We ran r2SCAN on Ca2CdTe3 (space group Pnma) and found that its total spin moment per formula unit is 0.00 μB.
We ran r2SCAN on MnTcSrP₂ (space group I4̄m2, #119) and found that its total spin moment per formula unit is 2.87 μB.
When Mn₂ThC (space group P4/nmm, #129) is calculated with r2SCAN+rVV10 (remark: the magnetic order is undecided), the total spin moment per formula unit is 0.00 μB.
We ran r2SCAN on PdCoMn₄V₆ (space group I4/mmm, #139) (remark: doubtful; another spin order may be lower) and found that its total spin moment per formula unit is 0.78 μB.